Computed values

[r²SCAN + SOC] Ge2Se3S (Cm), electron carriers: maximum power factor per unit relaxation time (PF/τ) at 300 K = 3.0 ×10¹⁰ W/(m K² s), maximum power factor per unit relaxation time (PF/τ) at 600 K = 9.3 ×10¹⁰ W/(m K² s), maximum power factor per unit relaxation time (PF/τ) at 900 K = 19 ×10¹⁰ W/(m K² s)